{"compound": "hexagonal tantalum heminitride", "space_group": "No. 162", "system": "+1.5% biaxial strain in the (0001) plane, other dimensions held", "expt.": "unstrained Ta2N (phase not stated): band gap = 0 eV (metallic, no gap)", "method": "LDA", "calculated Eg [eV]": 0.00}
{"compound": "HgAgS", "space_group": "No. 46", "method": "HSE06+D3(BJ)", "calculated minimum direct energy gap [eV]": 1.736, "median photon energy of the optical transitions [eV]": 4.220}
{"compound": "VNiSi2O7", "space_group": "No. 1", "method": "r²SCAN+U", "formation energy [eV/atom]": -2.55}
{"compound": "Rh2CaP2", "space_group": "No. 139", "method": "r2SCAN", "P–P nearest-neighbor distance [angstrom]": 2.24, "minimum Rh–P interatomic distance [angstrom]": 2.39, "minimum Ca–P interatomic distance [angstrom]": 3.05}